First-principles data

compound  symmetry  system  functional  result
ScNb₃Mn₄Be₄  Pmm2, no. 25  double counting: fixed, bands: pbesol, kelvin: 600  PBEsol+DMFT at 600 K with a fixed double counting  DMFT magnetic-ion character of the band-edge states (lesser of the two edge values, 0 if there is no gap or a broad band defines it) 0.00 %; electronic heat capacity coefficient by DMFT 40 mJ/(mol K²)
SrMg₂Ga₂  I4/mmm, no. 139  -  r2SCAN  formation energy relative to the convex hull 0.0 meV per atom; cohesive energy (E_coh) 2.57 eV atom⁻¹; N(EF) 0.42 per eV per atom; bare Sommerfeld coefficient 4.95 mJ/(mol K²); calculated density 3.81 g/cm^3
LiPt  P-6m2  -  r2SCAN  formation energy relative to the convex hull 0.0 meV per atom; cohesive energy (E_coh) 4.27 eV atom⁻¹; N(EF) 0.28 per eV per atom; bare Sommerfeld coefficient 1.34 mJ/(mol K²); calculated density 12.34 g/cm^3; ΔEf with SOC -0.617 eV atom⁻¹
full-Heusler Fe₂VGa  -  -  r2SCAN  formation energy relative to the convex hull 16 meV per atom; cohesive energy (E_coh) 4.37 eV atom⁻¹; N(EF) 0.35 per eV per atom; bare Sommerfeld coefficient 3.28 mJ/(mol K²); calculated density 7.93 g/cm^3
TlAgUSe₄  P-1, no. 2  -  r2SCAN+rVV10  formation energy relative to the convex hull 72 meV per atom; cohesive energy (E_coh) 3.96 eV atom⁻¹; N(EF) 0.16 per eV per atom; bare Sommerfeld coefficient 2.59 mJ/(mol K²); calculated density 8.02 g/cm^3; ΔEf with SOC -0.756 eV atom⁻¹
SrPdAl₆  P4/mmm, no. 123  -  r2SCAN  formation energy relative to the convex hull 0.0 meV per atom; cohesive energy (E_coh) 3.86 eV atom⁻¹; N(EF) 0.24 per eV per atom; bare Sommerfeld coefficient 4.64 mJ/(mol K²); calculated density 3.70 g/cm^3
orthorhombic TaNi₃  -  +2% uniaxial strain along [100], other dimensions held  PBEsol+DMFT  electronic specific heat coefficient 6.800 mJ/(mol K²)
La₃Mg  C2/m, no. 12  -  r2SCAN  formation energy relative to the convex hull 42 meV per atom; cohesive energy (E_coh) 3.41 eV atom⁻¹; N(EF) 0.99 per eV per atom; bare Sommerfeld coefficient 9.32 mJ/(mol K²); calculated density 5.43 g/cm^3